DFT results

Crystal & Symmetry & Method & Remark & Hole eff. mass (directional harmonic avg.) [m₀] \\
\hline
Ga$_{4}$TaNb$_{3}$O$_{16}$ & No. 5 & r²SCAN & doubtful & 2.142 \\